MS0 run on AgAlSiS4 (I-4) finished: average electron effective mass = 0.36 m_0
r2SCAN+rVV10 run on CsPHS₃ (Cm) finished: average electron effective mass = 0.59 m_0